## ZrPdAl2 [Cmcm]
r2SCAN results
elongation of the equilibrium crystal habit: 1.03
particle flatness (Wulff model): 1.12
percentage area of the main crystallographic form in the equilibrium habit: 30 %
area-weighted mean surface energy from the Wulff construction: 1.775 J m⁻²
ΔEf (5 nm particle): -0.527 eV/atom
equilibrium crystal shape (ECS) sphericity Ψ: 0.96

## La6RuBi2 [P-62m]
r2SCAN+rVV10 results
elongation of the equilibrium crystal habit: 1.07
particle flatness (Wulff model): 1
percentage area of the main crystallographic form in the equilibrium habit: 32 %
area-weighted mean surface energy from the Wulff construction: 0.88 J m⁻²
ΔEf (5 nm particle): -0.469 eV/atom
equilibrium crystal shape (ECS) sphericity Ψ: 0.97

## LiSb2Te4 [R-3m]
r2SCAN+D4 results
elongation of the equilibrium crystal habit: 1
particle flatness (Wulff model): 2.21
percentage area of the main crystallographic form in the equilibrium habit: 48 %
area-weighted mean surface energy from the Wulff construction: 0.24 J m⁻²
ΔEf (5 nm particle): -0.248 eV/atom
equilibrium crystal shape (ECS) sphericity Ψ: 0.82

## CrSeCl [Pmmn]
r2SCAN+rVV10 results
elongation of the equilibrium crystal habit: 2.03
particle flatness (Wulff model): 3.3
percentage area of the main crystallographic form in the equilibrium habit: 63 %
area-weighted mean surface energy from the Wulff construction: 0.31 J m⁻²
ΔEf (5 nm particle): -1.085 eV/atom
equilibrium crystal shape (ECS) sphericity Ψ: 0.639